Simulation summary

r²SCAN predicts that Y3ZrP4 (space group Cmmm) has a volume of the unit cell (16 atoms) of 345.1 Å³ and a volume per atom of 21.57 Å³. r²SCAN predicts that orthorhombic Y₅RuRh₂ (space group No. 55) has a volume of the unit cell (Z = 2) of 381.6 Å³ and a volume per atom of 23.85 Å³. MACE-MPA-0+D3(BJ) (machine-learned potential) predicts that orthorhombic CdHgTe₂ (space group No. 31) has a volume of the unit cell of 281.6 Å³, a number of formula units Z of 2 and a volume per atom of 35.20 Å³. r²SCAN+rVV10 predicts that MgAgAs-type ErPdSb has a volume of the unit cell of 273.4 Å³, a number of formula units Z of 4 and a volume per atom of 22.78 Å³. rigid-ion Morse (force field) gives orthorhombic CaMgTi₂O₆ (space group No. 31) a volume of the unit cell of 214.3 Å³, a number of formula units Z of 2 and a volume per atom of 10.72 Å³. HSE06 gives tetragonal Ir₄PdAuZn₆ (space group No. 139) a volume of the unit cell (24 atoms) of 336.1 Å³ and a volume per atom of 14.01 Å³. r²SCAN gives Mo4VN4 (space group I4/m) a volume of the unit cell (Z = 2) of 186.7 Å³. PBEsol predicts that monoclinic LiIn₂Se₃I (space group No. 8) has a volume of the unit cell (14 atoms) of 411.5 Å³. PBE predicts that monoclinic GeSn₂SiO₈ (space group No. 12) has a volume of the unit cell of 256.2 Å³, a number of formula units Z of 2 and a volume per atom of 10.67 Å³. LDA predicts that tetragonal RbCl₂F (space group No. 123) has a volume of the unit cell of 97.41 Å³ and a number of formula units Z of 1. r²SCAN gives Sc2NbO5 (space group C2/m) a volume of the unit cell (Z = 4) of 405.8 Å³. r²SCAN predicts that hexagonal InW₃Te₃ (space group No. 176) has a volume of the unit cell (Z = 2) of 372.0 Å³. PET-MAD-S 1.6 (machine-learned potential) gives SrMoO3 (space group C2/m) a volume of the unit cell (Z = 4) of 250.3 Å³. GAM predicts that cubic NbNi₄Co (space group No. 216) has a volume of the unit cell (Z = 4) of 290.3 Å³. r²SCAN predicts that monoclinic Be₄SiN₄ (space group No. 8) has a volume of the unit cell (Z = 6) of 403.9 Å³. r²SCAN gives orthorhombic Sc₃Ag₄Al₄ (space group No. 71) a volume of the unit cell of 416.2 Å³ and a number of atoms in the cell of 22. r²SCAN gives hexagonal WSi₂ (space group No. 180) a volume of the unit cell (9 atoms) of 120.2 Å³ and a volume per atom of 13.35 Å³. SevenNet-0 (machine-learned potential) gives Co2Pd3Ni3Ge8 (space group Pm) a volume of the unit cell (Z = 1) of 233.0 Å³. PBEsol predicts that SrYAu2Zn2 (space group P-3m1) has a volume of the unit cell (Z = 1) of 133.1 Å³ and a volume per atom of 22.18 Å³. r²SCAN predicts that CaMg3Si4P8 (space group P-4) has a volume of the unit cell (Z = 1) of 342.6 Å³. HSE06 gives monoclinic Cu₂ZrS₃ (space group No. 12) a volume of the unit cell (24 atoms) of 461.1 Å³. r²SCAN+rVV10 gives rhombohedral CaHgO₂ (space group No. 166) a volume of the unit cell (hexagonal axes) of 203.5 Å³ and a number of atoms in the cell of 12. optB86b-vdW predicts that tetragonal HfRhPtMg (space group No. 119) has a volume of the unit cell of 130.4 Å³ and a number of atoms in the cell of 8. PBEsol gives orthorhombic LiNiRuGe (space group No. 62) a volume of the unit cell of 188.0 Å³ and a number of atoms in the cell of 16.